First-principles data

Q: What does r2SCAN+U give for Ba2CoWO6 [Fm-3m]?
A: The ΔHf is -2.6 eV/atom.

Q: What does r2SCAN+U give for CrNiO₃ [#161]?
A: The largest local moment is 2.23 μ_B, the magnetisation μ0M is 0.99 T, the spin polarization ratio at the Fermi energy (absolute value) is 100 % and the energy change from FM to the most stable non-FM ordering is 42.8 meV per magnetic atom.

Q: What does r2SCAN+rVV10, from the optical spectrum give for BaCu₂Sb₂ [#139]?
A: The Drude plasma frequency is 2.91 eV.

Task: estimate the r2SCAN result for As₂FeKZn [#119].
Answer: E_compound − E_competing phases -18 meV atom⁻¹